{"compound": "Pt₈NiPd", "space_group": "P4/m, #83", "system": "-1.6% equibiaxial strain in (001)", "method": "PBEsol+DMFT", "electronic heat capacity coefficient [mJ/(mol K²)]": 47.13}